Calculated properties

crystal  symmetry  theory  result
HfZrInC  No. 160  r2SCAN  Fermi-level density of states g(E_F) in the presence of SOC 0.23 per eV per atom
GaGe₂AsTe₆  No. 146  r2SCAN+rVV10  B_0 29 GPa